Calculated properties

Q: What does DFT (r2SCAN) give for BeCu$_2$GeS$_4$ (space group I-42m) (at 300 K)?
A: The median mean free path of heat-carrying phonons is 130 nm, the median phonon group velocity (heat-carrying modes) is 2.9 km s⁻¹ and the κ-weighted median phonon relaxation time is 43 ps.

Q: What does DFT (r2SCAN) give for BaNdGaO4 (space group P212121) (at 300 K)?
A: The median mean free path of heat-carrying phonons is 36 nm, the median phonon group velocity (heat-carrying modes) is 2.5 km s⁻¹ and the κ-weighted median phonon relaxation time is 11 ps.

Q: What does r²SCAN+rVV10 give for CaK$_2$MgSb$_2$ (space group P-4m2) (at 300 K)?
A: The median mean free path of heat-carrying phonons is 23 nm, the median phonon group velocity (heat-carrying modes) is 2.0 km s⁻¹ and the κ-weighted median phonon relaxation time is 11 ps.

Task: estimate the DFT (r2SCAN) result for Cr$_5$Se$_8$Zn (space group F-43m) (at 600 K).
Answer: median mean free path of heat-carrying phonons 32 nm, median phonon group velocity (heat-carrying modes) 2.4 km s⁻¹ and κ-weighted median phonon relaxation time 10 ps

Q: What does r²SCAN+rVV10 give for BaGeSe$_4$Zn (space group Ama2) (at 300 K)?
A: The median mean free path of heat-carrying phonons is 36 nm, the median phonon group velocity (heat-carrying modes) is 1.6 km s⁻¹ and the κ-weighted median phonon relaxation time is 19 ps.

Task: estimate the r²SCAN+U result for CoF$_6$Pt (space group R-3) (at 600 K).
Answer: median mean free path of heat-carrying phonons 13 nm, median phonon group velocity (heat-carrying modes) 2.7 km s⁻¹ and κ-weighted median phonon relaxation time 4.6 ps

Q: What does r²SCAN+rVV10 give for K$_4$SbSe$_8$Y$_3$ (space group R-3m) (at 600 K)?
A: The median mean free path of heat-carrying phonons is 7.1 nm, the median phonon group velocity (heat-carrying modes) is 2.0 km s⁻¹ and the κ-weighted median phonon relaxation time is 3.6 ps.

Task: estimate the r²SCAN+U+rVV10 result for Cl$_5$Mn$_2$Rb (space group Cmcm) (at 300 K).
Answer: median mean free path of heat-carrying phonons 14 nm, median phonon group velocity (heat-carrying modes) 2.0 km s⁻¹ and κ-weighted median phonon relaxation time 4.6 ps

Task: estimate the DFT (r2SCAN) result for CuGa$_5$S$_8$ (space group P-42m) (at 600 K).
Answer: median mean free path of heat-carrying phonons 63 nm, median phonon group velocity (heat-carrying modes) 2.6 km s⁻¹ and κ-weighted median phonon relaxation time 24 ps